According to r2SCAN, full-Heusler Fe2VSi has a ratio of absorption cross-section to particle volume for a small sphere suspended in water at wavelengths of 400 to 700 nm of 7.4 μm²/μm³ and a ratio of absorption cross-section to particle volume for a small sphere suspended in water at wavelengths of 700 to 1350 nm of 3.2 μm²/μm³.
According to HSE06 with spin–orbit coupling, electrons in Ca2Ga2O5 (space group Ima2) has a Seebeck coefficient at 600 K and a carrier concentration of 1e+18 cm⁻³ of -443 uV/K, a Seebeck coefficient at 600 K and a carrier concentration of 1e+19 cm⁻³ of -249 uV/K and a Seebeck coefficient at 600 K and a carrier concentration of 1e+20 cm⁻³ of -90 uV/K.
At the r2SCAN+rVV10 level, La2O3–TiO2–HfO2 glass (25.8 mol% La2O3, 40.3 mol% TiO2, 34 mol% HfO2) (remark: a learned potential made the glass; this method failed its lab check; its conductivities tend to be low) shows an AF thermal conductivity at 600 K of 0.900 W m⁻¹ K⁻¹.
According to r2SCAN+rVV10 with HSE06 band edges, a W(i) center in 3R-WSe2 (space group R3m, No. 160) (remark: further charges may be stable) has a no-phonon line energy for hole trapping by the defect in charge state 0 of 0.88 eV, a reorganisation energy λ for hole capture by a centre of charge 0 of 0.14 eV, an average phonon energy for hole capture in charge state 0 of 18 meV, a Huang–Rhys factor S (lower bound, hole capture, q = 0) of 7.8, a ΔEb (classical, nonradiative hole capture, q = 0) of 1.00 eV and a peak emission energy Eem for hole capture at charge 0 (if radiative) of 0.74 eV.